Calculated properties

At the HSE06 + SOC level, Zn0.625Cd0.375Se0.4375Te0.5625/ZnTe on GaSb(001) shows a ΔE_c (ZnTe relative to Zn0.625Cd0.375Se0.4375Te0.5625) of 0.723 eV, a ΔE_v (Zn0.625Cd0.375Se0.4375Te0.5625 relative to ZnTe) of -0.269 eV, a theoretical bandgap of Zn0.625Cd0.375Se0.4375Te0.5625 of 1.506 eV and a theoretical bandgap of ZnTe of 1.959 eV.